DFT results

TlHg2UCl6 (Fm-3m) by HSE => highest U on-site moment magnitude within atom-centered spheres 1.07 μB
arsenic(0001)/1L-antimonene by r2SCAN+rVV10 with HSE06 band edges (remark: this method failed a lab check: a barrier's change between two contacts, against spectra) => n-type SBH 0.720 eV, p-type SBH 0.750 eV
C8H9NO3 (P-1, triclinic) by r2SCAN+rVV10 => bulk modulus K 15 GPa
RbAg2ThCl8 (P-1) by HSE => highest Ag on-site moment magnitude within atom-centered spheres 0.15 μB
YPO4 (Cmcm, orthorhombic) by r2SCAN shifted to the HSE06 gap => RI (long-wavelength limit) 1.73, high-frequency dielectric constant ε∞ 2.98, real refractive index (589 nm) 1.74, long-wavelength Δn 0.063, birefringence at a wavelength of 589 nm 0.066, Abbe value 70 [experiment: YPO4 (xenotime): refractive index = 1.72 (at 589 nm, mineral); YPO4 (xenotime, I41/amd): size of the birefringence = 0.095 (at 589 nm)]
largely disordered NbTl–amorphous zirconia interface by r2SCAN with HSE06 band edges (remark: a learned potential made the glass; doubtful) => p-type SBH 3.958 eV
intermetallic YPd15In4 (P4/mmm, tetragonal) by r²SCAN => occupation n_5p per In atom 1.9, DOS-weighted average of E − EF over occupied In 5p states -3.61 eV
BaRh2Sn (R-3m), -0.75% uniaxial strain along [0001] by r²SCAN (remark: without LO-TO splitting) => highest Γ-point phonon frequency 210 cm-1
TbHg(100)/zinc thiogallate (100) interface by r2SCAN+rVV10 => shortest film–substrate distance 2.64 Å, interface dipole (ID) -1.87 eV
Ni3MoO4(TeO3)2 (P212121, orthorhombic) by r2SCAN+U => minimum molybdenum–oxygen bond distance d_min 1.71 Å, minimum tellurium–oxygen bond distance d_min 1.88 Å, minimum nickel–oxygen bond distance d_min 1.98 Å
SmMnB4 (Pbam) by r²SCAN => E_form -0.6 eV per atom
Sr2OsO6 (P21/c) by r²SCAN => E_form -2.1 eV per atom
intermetallic FeNi7 (P-6m2, hexagonal) by HSE => density of electronic states g(E) within roughly 0.2 eV on either side of the Fermi level 0.280 states/eV per atom, degree of spin polarisation around EF -34.26 %, max. atomic spin moment ms 3.444 μB
Mg4IrCu3 (P4/mmm), neutral Mg-on-Cu antisite (site 3 of 3), 32-atom cell, from the pure elements by GGA-PBEsol => ΔEf 0.7 eV
Hf2TaZr3GaBi2 (Amm2, orthorhombic) by AM05 (remark: doubtful: the reference from which the result counts may be unsound) => enthalpy of mixing ΔH_mix from the P-62m end members Hf3Zr3GaBi2 and Ta3Zr3GaBi2 -3.834 meV per atom
ordered Hf0.5Zr0.5In0.5Al0.5 (P4mm, tetragonal) by HSE => density of electronic states g(E) within roughly 0.2 eV on either side of the Fermi level 0.538 states/eV per atom, ⟨vF⟩ 5.021 10⁵ m/s
intermetallic La6FeAu2 (P21/c, monoclinic) by r²SCAN => ρλ figure of merit along the worst transport axis 36.5 ×10⁻¹⁶ Ω m²
intermetallic Sc4Ag3Sn (P4/mmm, tetragonal) by r²SCAN => Fermi-level DOS projected onto Sc 3d orbitals (per eV per Sc atom) 1.14, Fermi-level DOS projected onto Ag 4d orbitals (per eV per Ag atom) 0.076, Fermi-level DOS projected onto Sn 5s orbitals (per eV per Sn atom) 0.014, Fermi-level DOS projected onto Sn 5p orbitals (per eV per Sn atom) 0.18
AgCd2AlO4 (silver cadmium aluminum oxide) (I-42m, tetragonal) by HSE06 with spin–orbit coupling => intrinsic conductivity per unit relaxation time (σ/τ) at T = 900 K 0.0035 ×10¹⁸ per Ω m s
C24H20Br2N2O4 (P-1) by r2SCAN+rVV10 shifted to the HSE06 gap => lowest photon energy with direct absorption coefficient α_dir ≥ 1 μm⁻¹ 5.08 eV, calculated onset energy in excess of the band gap Eg 0.12 eV, lowest photon energy with direct absorption coefficient α_dir ≥ 10 μm⁻¹ 5.16 eV, direct contribution to the absorption coefficient at 589 nm 0.00 per μm, ideal solar cell efficiency for a 0.5 μm thick absorber with direct absorption only 0.0 %
SbF4 (P21/c, monoclinic) by r2SCAN and r2SCAN+rVV10 => high-frequency dielectric constant ε∞ 2.42, lattice contribution to the static dielectric constant 12.8, index of refraction (n) 1.56, refractive index anisotropy (Δn) 0.085, normal-incidence reflectance below the band gap 0.047, αel 5.79 Å³ per formula unit
γ-GaSe (R3m), -1% uniaxial strain along [1-100] by SevenNet-l3i5+D3(BJ) (machine-learned potential) (remark: without LO-TO splitting) => highest Γ-point phonon frequency 287 cm-1 [experiment: unstrained GaSe (γ, R3m): highest zone-centre phonon = 307.4 cm⁻¹ (single crystal, 298 K, A1 mode, Raman scattering)]
CuTaPS5 (P-1, triclinic) by r2SCAN+rVV10 => centre of gravity of the occupied S 3p states with respect to the top of the valence band -4.01 eV
RbPb2F5 (rubidium lead fluoride) (Immm, orthorhombic) by r²SCAN => mh* along c 3.1 m0, m*h,a 4.2 m0, mh* (∥ b) 14 m0
Rb2Cr4O13 (rubidium chromium oxide) (P21/c, monoclinic) by HSE => calculated Eg (direct) 3.29 eV, calculated band gap including spin-orbit coupling 3.29 eV
Tl2AgGeCl5 (Cmc21, orthorhombic) by r2SCAN+rVV10 => energy above the ground-state hull 44 meV per atom, cohesive energy per atom 3.05 eV per atom, ρ_calc 5.24 g/cm³, formation energy with SOC -0.951 eV per atom
TiP (titanium phosphide) (Fm-3m, cubic), cell parameters taken from ScP by r²SCAN => bulk modulus K 58 GPa
Co2PdSe6 (cobalt palladium selenide) (C2/m, monoclinic) by r2SCAN+rVV10 => real part ε1 of the complex permittivity for 633 nm light 3.1, optical dielectric constant (imaginary part, 633 nm) 18
intermetallic HfMo2Mn9 (Cm, monoclinic) by r²SCAN => electric field gradient (EFG) Vzz at hafnium nuclei 10.6 ×10²¹ V/m², EFG asymmetry (Hf) 0.92, absolute value of the nuclear quadrupole coupling constant of hafnium 860 MHz, highest-frequency Hf NQR line 168 MHz
CaSc3Ga4 (P4/mmm) by r²SCAN => occupation n_3d per Sc atom 1.9, DOS-weighted average of E − EF over occupied Sc 3d states -1.85 eV, occupation n_4s per Ga atom 1.3, DOS-weighted average of E − EF over occupied Ga 4s states -6.48 eV, occupation n_4p per Ga atom 2.5, DOS-weighted average of E − EF over occupied Ga 4p states -2.37 eV
K5AtO6 (C2/m, monoclinic) by r²SCAN => m*h (∥ [10−1]) 8.5 m0, m*h (∥ [101]) 11 m0, mh* (∥ b) 24 m0
Zr9In4C6 (zirconium indium carbide) (R-3m, rhombohedral), (0001) face by RPBE => RPBE adsorption energy of CO 0.19 eV